film of tetragonal RuO2 (110) on orthorhombic Zn2SnO4 (001) [spinel (100)] | r²SCAN+rVV10 (remark: this method failed a lab check: work of separation) | work per unit area to separate the interface into two free surfaces: 1.25 J/m²
film of cubic Pd (111) on orthorhombic AlInN2 (010) [wurtzite (10-10)], lattice match 2 | r²SCAN+rVV10 (remark: this method failed a lab check: work of separation) | work per unit area to separate the interface into two free surfaces: 2.70 J/m²